Q: What does r2SCAN+rVV10 give for the 121Sb Mössbauer spectrum of In3AlSb4 (I-42m)?
A: The antimony isomer shift referenced to InSb is 0.72 mm/s, the Sb quadrupole coupling constant is 1.84 mm/s, the principal EFG component Vzz at the Sb site is -4.20 ×10²¹ V/m² and the EFG asymmetry parameter η at the Sb site is 0.36.

Q: What does r2SCAN+rVV10 give for the 121Sb Mössbauer resonance in Y3Sb2Se (P-3m1)?
A: The antimony isomer shift referenced to InSb is 1.62 mm/s, the Sb quadrupole coupling constant is -0.65 mm/s, the principal EFG component Vzz at the Sb site is 1.49 ×10²¹ V/m² and the EFG asymmetry parameter η at the Sb site is 0.00.

Q: What does DFT (r2SCAN) give for the 121Sb Mössbauer resonance in Fe2Ni9Sb (P4/mmm)?
A: The antimony isomer shift referenced to InSb is 2.95 mm/s, the Sb quadrupole coupling constant is -2.89 mm/s, the principal EFG component Vzz at the Sb site is 6.60 ×10²¹ V/m² and the EFG asymmetry parameter η at the Sb site is 0.00.

Task: estimate the DFT (r2SCAN) result for the 121Sb Mössbauer resonance in Na2SbO(OH)5 (P-1).
Answer: antimony isomer shift referenced to InSb 8.18 mm/s, Sb quadrupole coupling constant 4.86 mm/s, principal EFG component Vzz at the Sb site -11.1 ×10²¹ V/m² and EFG asymmetry parameter η at the Sb site 0.25

Task: estimate the DFT (r2SCAN) result for the 121Sb Mössbauer spectrum of BaSbO2F (Cmcm).
Answer: antimony isomer shift referenced to InSb -1.04 mm/s, Sb quadrupole coupling constant 15.18 mm/s, principal EFG component Vzz at the Sb site -34.6 ×10²¹ V/m² and EFG asymmetry parameter η at the Sb site 0.22

Task: estimate the DFT (r2SCAN) result for the 121Sb Mössbauer resonance in TiTaSbO6 (P-31c).
Answer: antimony isomer shift referenced to InSb -11.32 mm/s, Sb quadrupole coupling constant 1.03 mm/s, principal EFG component Vzz at the Sb site -2.34 ×10²¹ V/m² and EFG asymmetry parameter η at the Sb site 0.00

Q: What does DFT (r2SCAN) give for the 121Sb Mössbauer resonance in HfPd6Sb (P4/mmm)?
A: The antimony isomer shift referenced to InSb is 1.03 mm/s, the Sb quadrupole coupling constant is -1.37 mm/s, the principal EFG component Vzz at the Sb site is 3.12 ×10²¹ V/m² and the EFG asymmetry parameter η at the Sb site is 0.00.

Task: estimate the r2SCAN+rVV10 result for the 121Sb Mössbauer resonance in Y6SbP2Te3 (C2/m).
Answer: antimony isomer shift referenced to InSb 1.64 mm/s, Sb quadrupole coupling constant -1.17 mm/s, principal EFG component Vzz at the Sb site 2.67 ×10²¹ V/m² and EFG asymmetry parameter η at the Sb site 0.80

Q: What does DFT (r2SCAN) give for the 121Sb Mössbauer resonance in La2CuSbS6 (P2_1/c)?
A: The antimony isomer shift referenced to InSb is 0.07 mm/s, the Sb quadrupole coupling constant is -2.83 mm/s, the principal EFG component Vzz at the Sb site is 6.46 ×10²¹ V/m² and the EFG asymmetry parameter η at the Sb site is 0.20.

Task: estimate the DFT (r2SCAN) result for the 121Sb Mössbauer resonance in IrSbS (Pbca).
Answer: antimony isomer shift referenced to InSb 0.50 mm/s, Sb quadrupole coupling constant -17.55 mm/s, principal EFG component Vzz at the Sb site 40.0 ×10²¹ V/m² and EFG asymmetry parameter η at the Sb site 0.11

Task: estimate the DFT (r2SCAN) result for the 121Sb Mössbauer resonance in Ca4GeSb (P4/mmm).
Answer: antimony isomer shift referenced to InSb 1.82 mm/s, Sb quadrupole coupling constant -0.18 mm/s, principal EFG component Vzz at the Sb site 0.40 ×10²¹ V/m² and EFG asymmetry parameter η at the Sb site 0.00

Task: estimate the r2SCAN+rVV10 result for the 121Sb Mössbauer resonance in AuSn2Sb2 (Pbam).
Answer: antimony isomer shift referenced to InSb -2.24 mm/s, Sb quadrupole coupling constant 3.08 mm/s, principal EFG component Vzz at the Sb site -7.03 ×10²¹ V/m² and EFG asymmetry parameter η at the Sb site 0.17

Q: What does r2SCAN+rVV10 give for the 121Sb Mössbauer resonance in Y2Sc2BiSb (I4mm)?
A: The antimony isomer shift referenced to InSb is 2.04 mm/s, the Sb quadrupole coupling constant is -0.52 mm/s, the principal EFG component Vzz at the Sb site is 1.19 ×10²¹ V/m² and the EFG asymmetry parameter η at the Sb site is 0.00.

Task: estimate the r2SCAN+rVV10 result for the 121Sb Mössbauer resonance in Pb2SbBr (R-3m).
Answer: antimony isomer shift referenced to InSb 0.25 mm/s, Sb quadrupole coupling constant 2.01 mm/s, principal EFG component Vzz at the Sb site -4.58 ×10²¹ V/m² and EFG asymmetry parameter η at the Sb site 0.00

Q: What does DFT (r2SCAN) give for the 121Sb Mössbauer resonance in Mn2CoSb (Imm2)?
A: The antimony isomer shift referenced to InSb is 2.47 mm/s, the Sb quadrupole coupling constant is -4.57 mm/s, the principal EFG component Vzz at the Sb site is 10.4 ×10²¹ V/m² and the EFG asymmetry parameter η at the Sb site is 0.08.

Q: What does DFT (r2SCAN) give for the 121Sb Mössbauer resonance in PdPt6Sb (P4/mmm)?
A: The antimony isomer shift referenced to InSb is 1.39 mm/s, the Sb quadrupole coupling constant is 1.11 mm/s, the principal EFG component Vzz at the Sb site is -2.54 ×10²¹ V/m² and the EFG asymmetry parameter η at the Sb site is 0.00.

Q: What does r2SCAN+rVV10 give for the 121Sb Mössbauer resonance in Y3SbS (Cmcm)?
A: The antimony isomer shift referenced to InSb is 1.75 mm/s, the Sb quadrupole coupling constant is 4.51 mm/s and the principal EFG component Vzz at the Sb site is -10.3 ×10²¹ V/m².

Task: estimate the r2SCAN+rVV10 result for the 121Sb Mössbauer resonance in FrK2Sb (Fm-3m).
Answer: antimony isomer shift referenced to InSb 1.06 mm/s and Sb quadrupole coupling constant 0.00 mm/s

Q: What does DFT (r2SCAN) give for the 121Sb Mössbauer resonance in CrMnRuSb (F-43m)?
A: The antimony isomer shift referenced to InSb is 3.18 mm/s and the Sb quadrupole coupling constant is 0.00 mm/s.

Q: What does DFT (r2SCAN) give for the 121Sb Mössbauer resonance in BaCu2Sb2 (I4/mmm)?
A: The antimony isomer shift referenced to InSb is 0.48 mm/s, the Sb quadrupole coupling constant is -11.88 mm/s, the principal EFG component Vzz at the Sb site is 27.1 ×10²¹ V/m² and the EFG asymmetry parameter η at the Sb site is 0.00.

Task: estimate the DFT (r2SCAN) result for the 121Sb Mössbauer resonance in stibivanite (VSb2O5) (C2/c).
Answer: antimony isomer shift referenced to InSb -3.85 mm/s, Sb quadrupole coupling constant 16.32 mm/s, principal EFG component Vzz at the Sb site -37.2 ×10²¹ V/m² and EFG asymmetry parameter η at the Sb site 0.25

Task: estimate the r2SCAN+rVV10 result for the 121Sb Mössbauer resonance in TmSb (thulium antimonide) (Pm-3m).
Answer: antimony isomer shift referenced to InSb 0.39 mm/s and Sb quadrupole coupling constant 0.00 mm/s

Task: estimate the r2SCAN+rVV10 result for the 121Sb Mössbauer spectrum of Tl3SbCl6 (P21/c).
Answer: antimony isomer shift referenced to InSb -10.66 mm/s, Sb quadrupole coupling constant 0.50 mm/s, principal EFG component Vzz at the Sb site -1.14 ×10²¹ V/m² and EFG asymmetry parameter η at the Sb site 0.19

Task: estimate the DFT (r2SCAN) result for the 121Sb Mössbauer spectrum of CaY2CSb (P4/mmm).
Answer: antimony isomer shift referenced to InSb 1.74 mm/s, Sb quadrupole coupling constant -2.02 mm/s, principal EFG component Vzz at the Sb site 4.62 ×10²¹ V/m² and EFG asymmetry parameter η at the Sb site 0.00